DFT results

| Compound | Symmetry | Functional | Result |
|---|---|---|---|
| NaScCr2O8·2H2O | C2/c | DFT (r2SCAN) | energy above hull 0.0 meV/atom; cohesive energy 4.67 eV/atom; density 2.78 g/cm³ |
| Ba3CuPu2O9 | C2/m | DFT (r2SCAN) | energy above hull 23 meV/atom; cohesive energy 5.62 eV/atom; density 8.01 g/cm³; formation energy with spin-orbit coupling -2.868 eV/atom |
| Rb2Tl3InCl6 | C2/m | r2SCAN+rVV10 | energy above hull 56 meV/atom; cohesive energy 3.10 eV/atom; density 4.66 g/cm³; formation energy with spin-orbit coupling -1.451 eV/atom |
| K3FeSe3 | P21/c | r2SCAN+rVV10 | energy above hull 0.0 meV/atom; cohesive energy 3.38 eV/atom; density 3.26 g/cm³ |